formula; symmetry; case; theory; remark; result; expt.
amorphous Ta2O5; -; interstitial C; HSE; "this method failed its lab check; a learned potential made the glass; often metastable"; "std. dev. of the +1/0 charge transition level (above VBM, over sites) 0.35 eV; std. dev. of the 0/-1 charge transition level (above VBM, over sites) 0.23 eV; std. dev. of the +1/-1 charge transition level (above VBM, over sites) 0.26 eV; std. dev. of the -1/-3 charge transition level (above VBM, over sites) 0.19 eV"; -
Sc6Zn23Ge; Fm-3m; -; r²SCAN; -; DOS at EF 0.34 per eV per atom; -
Ti2Rh3Zn; P4/mmm; -; r²SCAN; -; "bare conduction-electron plasma energy Ep 3.40 eV; lowest of the three principal unscreened plasma energies 1.59 eV; energy of the lowest-lying plasmon 12.08 eV; solar-weighted absorptance of an optically thick sample 47 %; T_lum (film thickness 10 nm) 23 %; bandwidth of hyperbolic dispersion 0.00 eV"; -
Ba3ThSe5S2; Imm2; O on S's site; r²SCAN+rVV10 with HSE06 band edges; further charges may be stable; "charge-state transition level (+1/0) referenced to the VBM 0.16 eV; charge-state transition level (+1/0) under the CBM 2.32 eV"; -
pyrochlore La2Sn2O7; -; -; HSE06, on the structure from r²SCAN, of the electrons alone, at long wavelengths; -; "HSE06 refractive index 1.995; optical birefringence from the HSE06 hybrid functional 0.000"; -
Ti3TaS8; R-3m; -; r²SCAN+rVV10; -; "magnitude of the Ta quadrupole coupling constant 845 MHz; highest pure quadrupole resonance frequency of tantalum 181 MHz"; -
Rh2Si3Se3; R-3; -; HSE; -; calculated minimum direct energy gap 1.49 eV; -
Ba4Ca3MgSi4; Pm; -; r²SCAN; -; ΔEf -0.5 eV/atom; -
L12 ScGa3; Pm-3m; -; r²SCAN; -; "ε2 at 0.5 eV excluding the intraband (Drude) term 26; ε2 at 0.75 eV excluding the intraband (Drude) term 12; ε2 at 1 eV excluding the intraband (Drude) term 13; ε2 at 1.25 eV excluding the intraband (Drude) term 28; ε2 at 1.5 eV excluding the intraband (Drude) term 45; ε2 at 2 eV excluding the intraband (Drude) term 38"; -
TiCoBi; F-43m; electrons; r²SCAN + spin-orbit coupling; The undoped crystal's own electrons and holes change the coefficient by 10 μV/K or more up to 10¹⁹ per cm³ at 900 K, and the second set's often at heavier doping and lower temperature too. Those values hang on the gap, and on giving electrons and holes the same relaxation time. HSE06 gives these bands a gap of 1.10 eV; "S (300 K, doping 1e+18 cm⁻³) -694 uV/K; S (300 K, doping 1e+19 cm⁻³) -496 uV/K; S (300 K, doping 1e+20 cm⁻³) -299 uV/K; S (300 K, doping 1e+21 cm⁻³) -119 uV/K"; -
FePt (100)/hexagonal BN (0001) interface; -; -; r²SCAN+rVV10; -; "shortest interatomic distance across the interface 2.54 Å; dipole-induced potential shift at the interface 1.58 eV"; -
Au2PSe4; I-42m; on the lattice of Cu2PSe4; HSE; -; calculated Eg 0.0 eV; -
K2CuF4; Cmce; -; r²SCAN shifted to the HSE06 gap; -; "long-wavelength index of refraction 1.49; high-frequency dielectric constant 2.22; index of refraction at 589 nm 1.51; long-wavelength birefringence 0.082; birefringence at 589 nm 0.106; reciprocal dispersive power 27"; -
C15 TiCo2; Fd-3m; under +3.6% shear between [001] and [110]; GGA-PBEsol; -; lowest optical phonon frequency at Γ (imaginary shown as negative) -49.16 cm⁻¹; -
alpha-quartz SiO2; -; substitutional Ge on the Si site neighboring substitutional Ge on the Si site; HSE; "Ge_Si–Ge_Si(-2) has rearranged away from the named sites; some electrons of Ge_Si–Ge_Si(-2) may be the host's own; the host may rearrange around Ge_Si–Ge_Si(-2)"; pairing energy for Ge(Si)′ + Ge(Si)′ -> (Ge(Si)–Ge(Si))′′ (> 0 is attractive) 0.39 eV; -
InBrCl4; C2/c; -; r²SCAN+rVV10; -; "formation energy relative to the convex hull 52 meV per atom; cohesive energy of the solid 2.53 eV/atom; mass per unit volume 2.90 g cm⁻³"; -
RbHgTaBr6; P-31c; -; r²SCAN+rVV10; -; "principal EFG component Vzz at the Rb site 1.91 ×10²¹ V/m²; EFG asymmetry parameter η at the Rb site 0.00; magnitude of the Rb quadrupole coupling constant 6.15 MHz; highest pure quadrupole resonance frequency of rubidium 3.08 MHz; principal EFG component Vzz at the Ta site 2.40 ×10²¹ V/m²; EFG asymmetry parameter η at the Ta site 0.00"; -
γ-FeSi2; -; -; r²SCAN; -; "Fe 3d PDOS per atom integrated over occupied states 7.2; DOS-weighted average of E − EF over occupied Fe 3d states -2.00 eV; Si 3p PDOS per atom integrated over occupied states 2.7; DOS-weighted average of E − EF over occupied Si 3p states -4.45 eV"; -
In0.3125Al0.6875P/Al0.6875Ga0.3125As0.6875P0.3125 on GaAs(001); -; -; HSE06 + spin-orbit coupling; -; "conduction band offset ΔEc (positive if lower in the first layer) 0.147 eV; valence band offset ΔEv (positive if lower in the second layer) -0.332 eV; calculated energy gap of the first layer 2.087 eV; calculated energy gap of the second layer 1.901 eV"; -
VCo3Zn2; Cmmm; -; r²SCAN; -; worst-axis ρ0λ 49.9 ×10⁻¹⁶ Ω m²; -
Ag2ZnPbSe4; I-4; -; PET-OMAD-S (machine-learned potential); without LO-TO splitting; highest optical phonon frequency at Γ 200 cm⁻¹; -
Cu2C3N3H3I2; Cmc2_1; negative charge carriers (e⁻); HSE06 + spin-orbit coupling; -; "S (600 K, doping 1e+18 cm⁻³) -726 uV/K; S (600 K, doping 1e+19 cm⁻³) -527 uV/K; S (600 K, doping 1e+20 cm⁻³) -330 uV/K; S (600 K, doping 1e+21 cm⁻³) -138 uV/K"; -
Rb2TcI2Cl4; I4/mmm; -; r²SCAN + spin-orbit coupling; -; "orbital contribution to the Tc magnetic moment with spins oriented along the c axis -0.042 μ_B; orbital contribution to the Cl magnetic moment with spins oriented along the c axis 0.004 μ_B; orbital contribution to the Cl magnetic moment with spins oriented along the a axis 0.002 μ_B"; -
BaCe(CO3)2F; R-3m; -; r²SCAN+U; -; "formation energy relative to the convex hull 2 meV per atom; mass per unit volume 4.87 g cm⁻³"; density 4.59 g/cm³ (huanghoite)